First-principles data

amorphous O60La40, Ca_La defect, average over sites
functional: HSE06
remark: this method missed its lab check; a learned potential made the glass
unrelaxed charge transition level from E_VBM, 0 → -1 in the 0 geometry: 2.35 eV
E_CBM − ε_vert(0→-1): 2.43 eV